{"compound": "P-3m1 SnSe2(0001) on R3m InSe(0001)", "method": "r2SCAN+rVV10", "separation work [J/m2]": 0.27, "minimum distance across the interface d_min [angstrom]": 3.83, "interfacial dipole energy [eV]": 0.11}
{"compound": "MgBe₇C₄", "space_group": "#215", "method": "r2SCAN meta-GGA", "B0 [GPa]": 184}